Calculated properties

Crystal; Symmetry; System; Functional; Mean width of the phonons, as a share of their frequency, at 300 K by the Boltzmann equation in r2SCAN+U [%]; Share of the lattice thermal conductivity that is tunnelling between modes at 300 K by the Boltzmann equation in r2SCAN+U [%]
Mg₂NiO₃; P-3m1, trigonal; temperature: 300; Boltzmann equation in r²SCAN+U; 0.95; 1.47